Simulation summary

Calculations on IrCo2Ga3 in P4/mmm, tetragonal with GGA-PBEsol yield a unit cell volume of 73.58 Å³ and a number of atoms in the cell of 6.
With r²SCAN, we obtain for Ag2GeTeO6 in R3 a unit-cell volume (hexagonal axes, 30 atoms) of 386.1 Å³.
Calculations on Al8P7As in R3m with LDA yield a volume of the conventional unit cell (hexagonal axes) of 973.4 Å³ and a number of atoms in the cell of 48.
Calculations on HgGeTe5 in I-4, tetragonal with r²SCAN+rVV10 yield a volume of the conventional unit cell of 456.3 Å³ and a number of atoms in the cell of 14.
Calculations on LaBi2Te2I5 in Pm, monoclinic with HSE06+D3 yield a cell volume V of 757.8 Å³, a number of atoms in the cell of 20 and a volume per atom of 37.89 Å³.
Calculations on LaCo2B2 in I4/mmm, tetragonal with GGA-PBEsol yield a volume of the unit cell (10 atoms) of 128.7 Å³ and a volume per atom of 12.87 Å³.
With SCAN, we obtain for zinc-blende titanium(IV) carbide a conventional cell volume of 104.6 Å³, a number of atoms in the cell of 8 and a volume per atom of 13.08 Å³.
Calculations on CuAu-type copper indium disulfide with HSE yield a cell volume V of 86.12 Å³ and a number of formula units Z of 1.
Calculations on Ti8Mo2CuNi in I4/mmm, tetragonal with GGA-PBEsol yield a cell volume V of 361.4 Å³, a number of formula units Z of 2 and a volume per atom of 15.06 Å³.
With r²SCAN+rVV10, we obtain for Ba2RhAg in R3m, rhombohedral a volume of the unit cell (hexagonal axes, 12 atoms) of 456.6 Å³.
Calculations on Al5P3Se3 in Pmm2, orthorhombic with r²SCAN yield a unit-cell volume of 247.9 Å³, a number of atoms in the cell of 11 and a volume per atom of 22.54 Å³.
With r²SCAN, we obtain for Ca6P2NCl3 in C2/m, monoclinic a unit cell volume (Z = 2) of 561.6 Å³ and a volume per atom of 23.40 Å³.